Calculated properties

SiSe2 [P21/c], As on Si's site, site 4e at 0.34 0.15 0.72, in the growth that favours it most | r²SCAN+rVV10 with HSE06 band edges | formation energy (E<sub>F</sub> = E<sub>g</sub>/2) 0.61 eV
YbYSe3 [Cmcm] | r²SCAN+rVV10 | formation enthalpy -2.0 eV/atom
AgBiOS [P4/nmm] | HSE06+SOC | S<sub>a</sub> (undoped, 600 K) -268 μV/K | S<sub>a</sub> (undoped, 900 K) -214 μV/K | thermopower S (undoped, c direction, 600 K) -480 μV/K | thermopower S (undoped, c direction, 900 K) -348 μV/K
ordered Ba<sub>0.75</sub>Sr<sub>0.1875</sub>Ca<sub>0.0625</sub> [#123] | r2SCAN meta-GGA | shear modulus 4.1 GPa | Young's modulus E 10.8 GPa | Poisson's ratio (μ) 0.32 | ρ 3.17 g/cc | incompressibility K 9.7 GPa | A^U 5.3
AgZnGaTe<sub>3</sub> [#8], Ga on the Zn site, in the growth regime where the defect forms most readily | r²SCAN+rVV10 with HSE06 band edges | defect formation energy at the valence band maximum (q = +1) -0.04 eV | defect formation energy at the valence band maximum (q = 0) 0.92 eV | defect formation energy at the valence band maximum (q = -1) 1.93 eV
GaSe [#12], T = 300 K | r²SCAN+rVV10 | median mean free path of heat carriers 62 nm | v<sub>median</sub> of heat-carrying phonons 1.8 km s⁻¹ | median lifetime of heat-carrying phonons 31 ps
TiAuIn<sub>2</sub> [#123], -2.4% uniaxial deformation along [001] | HSE12s+SOC | computed bandgap 0.0 eV
AgNiS<sub>2</sub> [#166] | r2SCAN meta-GGA | g(E<sub>F</sub>) 0.51 per eV per atom